First-principles data

Q: What does r²SCAN+rVV10 give for the tetragonal Al2SbAs(1 1 0) surface (I-42d) (outermost layer Al, subsurface SbAs)?
A: The offset of the empty surface band minimum below the bulk CBM is 0.46 eV and the direction-averaged surface stress (tensile positive) is 0.6 N/m.

Task: estimate the r2SCAN result for the triclinic Ca4GeN4(0 0 1) surface (P-1) (outermost layer Ca, subsurface CaN).
Answer: offset of the empty surface band minimum below the bulk CBM 0.76 eV and direction-averaged surface stress (tensile positive) -0.5 N/m